{"formula": "ZrTaFe", "sg": "Amm2, #38", "xc": "DFT-r2SCAN", "energy above the convex hull [meV/atom]": 67, "cohesive energy of the solid [eV atom⁻¹]": 6.14, "density of states at the Fermi energy [per eV per atom]": 0.71, "unrenormalized Sommerfeld coefficient γ0 [mJ/(mol K²)]": 5.01, "theoretical density [g cm⁻³]": 10.39, "formation energy E_f calculated with spin–orbit coupling (SOC) [eV atom⁻¹]": -0.041}
{"formula": "vanadium dioxide(B) (VO2)", "lab value": "V2O4 (P21/c): standard entropy = 103.1 J/(mol K); VO2 (low-temperature phase, P21/c): highest zone-centre phonon = 710 cm⁻¹ (infrared-active, E perpendicular to a_m, infrared spectroscopy)", "xc": "r²SCAN, harmonic", "r2SCAN vibrational entropy at 298 K [J/(mol K)]": 50.4, "maximum Γ-point phonon frequency ω_max (r²SCAN, no non-analytic term correction) [cm⁻¹]": 869, "largest imaginary phonon frequency (r2SCAN, given as negative, 0 if none) [cm⁻¹]": 0, "r2SCAN frequency of the lowest optical mode at Γ (negative values denote imaginary frequencies) [cm⁻¹]": 131, "phonon DOS centroid (r2SCAN) [cm⁻¹]": 376, "zero-point vibrational energy (ZPVE) from the r2SCAN meta-GGA [meV/atom]": 70.0}
{"formula": "Ba2CaAl2P4", "sg": "C2/m", "xc": "r²SCAN+rVV10", "constant-volume heat capacity at 50 K [J/(mol K)]": 53.1, "constant-volume heat capacity at 100 K [J/(mol K)]": 117.9, "constant-volume heat capacity at 200 K [J/(mol K)]": 181.8, "constant-volume heat capacity at 298 K [J/(mol K)]": 202.5, "constant-volume heat capacity at 600 K [J/(mol K)]": 218.7, "constant-volume heat capacity at 1000 K [J/(mol K)]": 222.3}
{"formula": "BaCu5GaP2", "sg": "P4/mmm, #123", "xc": "DFT-r2SCAN", "energy above the convex hull [meV/atom]": 0.0, "cohesive energy of the solid [eV atom⁻¹]": 3.90, "density of states at the Fermi energy [per eV per atom]": 0.25, "unrenormalized Sommerfeld coefficient γ0 [mJ/(mol K²)]": 5.31, "theoretical density [g cm⁻³]": 6.67}
{"formula": "W2Co21B6", "sg": "Fm-3m, #225", "xc": "DFT-r2SCAN", "energy above the convex hull [meV/atom]": 23, "cohesive energy of the solid [eV atom⁻¹]": 5.39, "density of states at the Fermi energy [per eV per atom]": 0.76, "unrenormalized Sommerfeld coefficient γ0 [mJ/(mol K²)]": 52.2, "theoretical density [g cm⁻³]": 9.85, "formation energy E_f calculated with spin–orbit coupling (SOC) [eV atom⁻¹]": -0.131}
{"formula": "emplectite BiCuS2", "xc": "r²SCAN+rVV10", "constant-volume heat capacity at 50 K [J/(mol K)]": 35.6, "constant-volume heat capacity at 100 K [J/(mol K)]": 62.8, "constant-volume heat capacity at 200 K [J/(mol K)]": 86.0, "constant-volume heat capacity at 298 K [J/(mol K)]": 93.2, "constant-volume heat capacity at 600 K [J/(mol K)]": 98.0, "constant-volume heat capacity at 1000 K [J/(mol K)]": 99.2}
{"formula": "ZrNb3C4", "sg": "Cmmm", "xc": "DFT-r2SCAN", "energy above the convex hull [meV/atom]": 9, "cohesive energy of the solid [eV atom⁻¹]": 7.67, "density of states at the Fermi energy [per eV per atom]": 0.36, "unrenormalized Sommerfeld coefficient γ0 [mJ/(mol K²)]": 6.88, "theoretical density [g cm⁻³]": 7.45}
{"formula": "ZrMoP", "sg": "P-62m", "xc": "DFT-r2SCAN", "energy above the convex hull [meV/atom]": 0.0, "cohesive energy of the solid [eV atom⁻¹]": 5.98, "density of states at the Fermi energy [per eV per atom]": 0.38, "unrenormalized Sommerfeld coefficient γ0 [mJ/(mol K²)]": 2.70, "theoretical density [g cm⁻³]": 7.57}
{"formula": "BaSr19", "sg": "P4/mmm, #123", "xc": "DFT-r2SCAN", "energy above the convex hull [meV/atom]": 7, "cohesive energy of the solid [eV atom⁻¹]": 1.80, "density of states at the Fermi energy [per eV per atom]": 0.73, "unrenormalized Sommerfeld coefficient γ0 [mJ/(mol K²)]": 34.6, "theoretical density [g cm⁻³]": 2.59}
{"formula": "FeNiIr2", "sg": "I-4m2, #119", "xc": "DFT-r2SCAN", "energy above the convex hull [meV/atom]": 52, "cohesive energy of the solid [eV atom⁻¹]": 5.96, "density of states at the Fermi energy [per eV per atom]": 0.76, "unrenormalized Sommerfeld coefficient γ0 [mJ/(mol K²)]": 7.12, "theoretical density [g cm⁻³]": 16.08, "formation energy E_f calculated with spin–orbit coupling (SOC) [eV atom⁻¹]": -0.078}
{"formula": "RhCoAl2", "sg": "Fm-3m", "xc": "DFT-r2SCAN", "lowest ω_opt(Γ) (< 0 if imaginary) [cm⁻¹]": 229.7, "mean coefficient of linear thermal expansion at T = 300 K [ppm/°C]": 8.445, "Grüneisen parameter at 300 K": 1.754, "constant-pressure heat capacity (Cp) at 300 K [J/(mol K)]": 89.08, "S at 298.15 K [J/(mol K)]": 91.60}
{"formula": "Hg3BeSe4", "sg": "I-42m", "xc": "r²SCAN, quasi-harmonic to first order, at constant pressure, with the electrons' part, if any", "r2SCAN isobaric heat capacity at 300 K [J/(mol K)]": 188.0}
{"formula": "SrLaNi4", "sg": "F-43m", "xc": "DFT-r2SCAN", "energy above the convex hull [meV/atom]": 124, "cohesive energy of the solid [eV atom⁻¹]": 4.14, "density of states at the Fermi energy [per eV per atom]": 0.87, "unrenormalized Sommerfeld coefficient γ0 [mJ/(mol K²)]": 12.24, "theoretical density [g cm⁻³]": 7.82}
{"formula": "Co3Cu3Sn2", "sg": "Pm, #6", "xc": "PBEsol+DMFT", "Sommerfeld parameter γ [mJ/(mol K²)]": 18.864}
{"formula": "SrNi(CN)4·5H2O", "sg": "C2/m, #12", "xc": "r²SCAN+rVV10", "phonon contribution to the entropy (T = 50 K) [J/(mol K)]": 50, "phonon contribution to the entropy (T = 100 K) [J/(mol K)]": 140, "phonon contribution to the entropy (T = 200 K) [J/(mol K)]": 308, "phonon contribution to the entropy (T = 298 K) [J/(mol K)]": 442, "phonon contribution to the entropy (T = 600 K) [J/(mol K)]": 730, "phonon contribution to the entropy (T = 1000 K) [J/(mol K)]": 978}
{"formula": "AcPtH2", "sg": "R-3m, #166", "xc": "DFT-r2SCAN", "energy above the convex hull [meV/atom]": 0.0, "cohesive energy of the solid [eV atom⁻¹]": 4.28, "density of states at the Fermi energy [per eV per atom]": 0.33, "unrenormalized Sommerfeld coefficient γ0 [mJ/(mol K²)]": 3.12, "theoretical density [g cm⁻³]": 10.22, "formation energy E_f calculated with spin–orbit coupling (SOC) [eV atom⁻¹]": -0.798}